First-principles data

At the PET-OMAD-S (machine-learned potential) level, PtSr$_{3}$Ba$_{2}$ in C2/m, No. 12 shows a conventional cell volume (12 atoms) of 565.9 Å³ and a volume per atom of 47.16 Å³.
At the r2SCAN meta-GGA level, Nb$_{2}$CaS$_{6}$ in P$\bar{1}$, No. 2 shows a conventional cell volume (72 atoms) of 1711 Å³ and a volume per atom of 23.76 Å³.
At the r2SCAN meta-GGA level, NaDyPb2 in P4/mmm shows a conventional cell volume (Z = 2) of 224.8 Å³.
According to EAM (force field), PdPt$_{6}$Fe in I4/mmm, No. 139 has a conventional cell volume (Z = 2) of 230.5 Å³ and a volume per atom of 14.41 Å³.
According to PET-OMat-S (machine-learned potential), K2Li2SnSe4 in C2/m has a conventional cell volume (Z = 2) of 462.9 Å³.
At the r2SCAN meta-GGA level, InAu in Pnma, No. 62 shows a conventional cell volume of 170.1 Å³ and a number of formula units Z of 4.
According to DFT-LDA, As$_{2}$O$_{2}$Se in I4/mmm, No. 139 has a conventional cell volume (10 atoms) of 136.0 Å³.
According to HSE06 hybrid DFT, Mg$_{2}$Cd$_{4}$Se$_{5}$Te in Cm, No. 8 has a conventional cell volume (Z = 2) of 701.3 Å³ and a volume per atom of 29.22 Å³.
According to r2SCAN meta-GGA, BiAgNa$_{2}$S$_{4}$ in I$\bar{4}$, No. 82 has a conventional cell volume of 441.7 Å³ and a number of atoms in the cell of 16.
At the PBE+U level, KTmCoF6 in P321 shows a conventional cell volume (27 atoms) of 446.9 Å³.
At the PBE+U level, NiLa$_{3}$O$_{6}$ in Cmc2$_{1}$, No. 36 shows a conventional cell volume of 636.8 Å³ and a number of atoms in the cell of 40.
According to PET-OMat-S (machine-learned potential), CuK$_{4}$P$_{2}$ in R$\bar{3}$m, No. 166 has a conventional cell volume (hexagonal axes) of 714.3 Å³ and a number of atoms in the cell of 21.
According to DFT (PBEsol), Zn$_{5}$CdO$_{6}$ in R3, No. 146 has a conventional cell volume (hexagonal axes, 36 atoms) of 449.9 Å³.
According to GFN1-xTB (tight binding), SnGe in P6$_{3}$/mmc, No. 194 has a conventional cell volume (4 atoms) of 85.59 Å³ and a volume per atom of 21.40 Å³.
At the DFT (PBEsol) level, defect chalcopyrite cadmium gallium telluride in I$\bar{4}$, No. 82 shows a conventional cell volume of 438.3 Å³ and a number of formula units Z of 2.
At the DFT (PBE) level, cobalt(II) chromite (CoCr$_{2}$O$_{4}$) in F$\bar{4}$3m, No. 216 shows a conventional cell volume of 588.6 Å³ and a number of atoms in the cell of 56.